When K2NaUBr8 (P2/m) is calculated with r2SCAN+U, the energy above the ground-state hull is 82 meV per atom and the mass density is 3.42 g/cm³.